First-principles data

As measured, CuCl2 (C2/m) has a formation enthalpy of -220.1 kJ/mol (298 K). HSE06 gives tolbachite (copper(II) chloride) in C2/m, monoclinic an enthalpy of formation of -0.7 eV per atom. r²SCAN gives TiNi4P2 in P4_2/mnm, tetragonal an enthalpy of formation of -0.7 eV per atom.